formula, space group, theory, vibrational free energy (50 K) [meV/atom], vibrational free energy (100 K) [meV/atom], vibrational free energy (200 K) [meV/atom], vibrational free energy (298 K) [meV/atom], vibrational free energy (600 K) [meV/atom], vibrational free energy (1000 K) [meV/atom]
Ta3W, "P4/mmm, No. 123", DFT-r2SCAN, 24, 19, -3, -37, -186, -442
Sc5Sb4S, "I4/mmm, No. 139", DFT-r2SCAN, 29, 24, 4, -28, -168, -413
orthorhombic Gd2TiO5, -, DFT-r2SCAN, 63, 61, 51, 34, -57, -232
GaSe2, P-1, r2SCAN+rVV10, 27, 22, -2, -36, -185, -442
PrMgPt, P-62m, DFT-r2SCAN, 23, 16, -10, -47, -206, -476
YAgCr2O8, "I-4m2, No. 119", DFT-r2SCAN, 70, 67, 55, 36, -60, -241
HgZn3O4, Pmn21, DFT-r2SCAN, 53, 49, 35, 12, -96, -296
Cs3Nb2Cl9, P63/mmc, r2SCAN+rVV10, 27, 21, -3, -39, -190, -450
Y10Mn13C18, I-43m, DFT-r2SCAN, 68, 67, 58, 42, -43, -210
CdSeO4·H2O, P21/c, DFT-r2SCAN, 124, 122, 112, 96, 16, -139
RbCo2Se3, "Cmcm, No. 63", DFT-r2SCAN, 24, 18, -9, -46, -205, -475
Ba7Pt(BO3)6, R-3, DFT-r2SCAN, 83, 81, 69, 51, -40, -211
ordered CdTe0.5S0.5, "I-42d, No. 122", r2SCAN+rVV10, 24, 17, -11, -49, -210, -483
Rb2KH3, "Immm, No. 71", r2SCAN+rVV10, 61, 56, 37, 11, -105, -314
Ba2ScAsO6, "Fm-3m, No. 225", DFT-r2SCAN, 60, 59, 50, 33, -57, -232
Ba6TeS4, "Cmcm, No. 63", r2SCAN+rVV10, 21, 14, -13, -52, -215, -491